Formula	Symmetry	Method	V/N [A^3/atom]
Ba2NF	No. 166	DFT (PBEsol)	22.5